Computed values

YFI2 [P6_3/mmc, no. 194], +3% (11-20) biaxial strain; HSE06+BSE; binding energy of the lowest direct exciton 0.551 eV; energy of the lowest bright exciton 3.036 eV; refractive index at 589 nm with excitons 2.248
orthorhombic indium vanadate, at 10 GPa; HSE06+BSE; binding energy of the lowest direct exciton 1.275 eV; energy of the lowest bright exciton 3.553 eV; refractive index at 589 nm with excitons 2.064
Cs2ThBr6 [P-3m1, no. 164]; HSE06+BSE (remark: doubtful); binding energy of the lowest direct exciton 1.569 eV; energy of the lowest bright exciton 4.051 eV; refractive index at 589 nm with excitons 1.951
ordered BCl1.5I1.5 [Pm, no. 6], at 4.5 GPa; G0W0+BSE; binding energy of the lowest direct exciton 1.177 eV; refractive index at 589 nm with excitons 2.039
KGaS2 [C2/c]; HSE06+BSE; binding energy of the lowest direct exciton 0.703 eV; refractive index at 589 nm with excitons 2.204
CaTe2O5 [C2/c, no. 15]; HSE06+BSE; binding energy of the lowest direct exciton 0.811 eV; energy of the lowest bright exciton 3.685 eV; refractive index at 589 nm with excitons 2.215
Sr2CaBr6 [C2/m, no. 12], +1.5% uniaxial deformation along [001]; HSE06+BSE; binding energy of the lowest direct exciton 0.687 eV; refractive index at 589 nm with excitons 1.919
Lu5TlWO12 [P1, no. 1]; HSE06+BSE (remark: doubtful); binding energy of the lowest direct exciton 0.621 eV; energy of the lowest bright exciton 3.476 eV; refractive index at 589 nm with excitons 2.173
Na2TiTeO6 [R3], -2.4% biaxial strain in the (0001) plane, other dimensions held; HSE06+BSE; binding energy of the lowest direct exciton 1.026 eV; energy of the lowest bright exciton 3.789 eV; refractive index at 589 nm with excitons 2.024
KAgF2 [R-3m, no. 166]; HSE06+BSE; binding energy of the lowest direct exciton 2.561 eV; energy of the lowest bright exciton 3.501 eV
CsNa2BiBr6 [R3, no. 146], +2.4% biaxial strain parallel to (0001), zero out-of-plane strain; HSE06+BSE; binding energy of the lowest direct exciton 1.349 eV; energy of the lowest bright exciton 3.361 eV; refractive index at 589 nm with excitons 2.120
CaGeF6 [Fm-3m, no. 225]; HSE06+BSE; binding energy of the lowest direct exciton 3.168 eV; energy of the lowest bright exciton 6.581 eV; refractive index at 589 nm with excitons 1.435